formula; space group; method; average interband dielectric loss factor ε″ over the 800–2500 nm band
SrAgSi2; Cmcm; r²SCAN; 24
CoIr; R-3m; r²SCAN; 72
Sc2Pd9In; P4/mmm; r²SCAN; 28
ScRhGa intermetallic; No. 189; r²SCAN; 52